First-principles data

TaGe [F4̄3m] by mBEEF → computed band gap 0.00 eV
AuBiTe [C2/c], biaxially strained by +1.6% in the (001) plane by DFT-HSE06 → computed band gap 0.50 eV
beta-TiCl₃ [P6₃/mcm] by DFT-HSE06 → computed band gap 2.53 eV
La₄NiAl₃O₁₂ [I4/mmm] by DFT-HSE06 → computed band gap 2.24 eV
Li₃CuO₂ [Ibam] by DFT-HSE06 → computed band gap 3.14 eV
RbNa₂MnCl₆ [P1] by r2SCAN+U+rVV10 → computed band gap 0.64 eV
YSc₂InN₄ [Pmm2], ε_biax = +2% in the (010) plane, all other strains zero by DFT-HSE06 → computed band gap 1.77 eV
C₆H₁₆F₂N₂O₆SU [P1̄] by r2SCAN+rVV10 → computed band gap 2.69 eV
PrCu₃Fe₄O₁₂ [Im3̄] by DFT-HSE06 (remark: 4f levels left out) → computed band gap 2.12 eV
Mg₂CdSeS₂ [Cmc2₁] by DFT-HSE06 → computed band gap 3.44 eV
NaMnP₂O₇ [P2₁] by DFT-HSE06 → computed band gap 3.23 eV
HfSc₂PdCu₂Zn₃ [Amm2], biaxially strained by +0.75% in the (001) plane by DFT-r2SCAN → computed band gap 0.00 eV
SrNb₂O₄ [Pbcm] by GW (G0W0 from r2SCAN) → computed band gap 1.86 eV
ScBiO₃ [Cc], biaxially strained by +3% in the (100) plane by mBEEF → computed band gap 3.21 eV
VCoNiSi3 [R3m] by DFT-HSE06 → computed band gap 0.26 eV
MnPd₂Cu₅ [Pbam] by DFT-r2SCAN → computed band gap 0.00 eV
Cs₂KPdCl₅F [Cm], lattice parameters set to Rb₂KPdCl₅F values by DFT-HSE06 → computed band gap 0.00 eV
Ru₂AlSi₂ [P3̄m1], lattice parameters set to Co₂AlSi₂ values by DFT-HSE06 → computed band gap 0.00 eV
SrCu₂O₄ [I4₁/a], +1.2% shear deformation between [110] and [001] by DFT-HSE06 → computed band gap 2.23 eV
TaPd [Pmma] by PBEsol+DMFT → computed band gap 0.00 eV
Cs₃Pb₂NpSe₆ [C2/m] by DFT-HSE06 → computed band gap 0.00 eV
Zn₄Sb₂O₉ [P3̄c1] by DFT-HSE06 → computed band gap 3.06 eV
Na₂CdSnS₄ [C2] by HSE06+D3 → computed band gap 3.08 eV
Bi₆HgO₄(AsO₄)₄ [P1̄] by DFT-r2SCAN → computed band gap 3.36 eV
wurtzite ZnS by DFT-HSE06 → computed band gap 3.44 eV; vs experiment: band gap = 3.91 eV (2H, 2 K, gap at Gamma)
NdB₃O₆ [C2/c] by DFT-HSE06 → computed band gap 5.68 eV
B1 ZnO, -1.5% uniaxial strain parallel to [001] by mBJ → computed band gap 2.78 eV; vs experiment: unstrained ZnO (hexagonal, P63mc): band gap = 3.3 eV
CsLuSe₂ [P6₃/mmc] by DFT-HSE06 → computed band gap 2.64 eV
Mg₂In₂S₃Te₂ [P3̄m1] by SOGGA11-X → computed band gap 3.52 eV
hetaerolite (ZnMn₂O₄) by GW (G0W0 from r2SCAN) → computed band gap 2.35 eV; vs experiment: band gap = 1.7 eV (spinel, p-type)
Zr₆AuAg [Pm3̄] by DFT-HSE06 → computed band gap 0.00 eV
ordered AlP₀.₅Sb₀.₅ [I4̄2d] by M06-2X → computed band gap 3.69 eV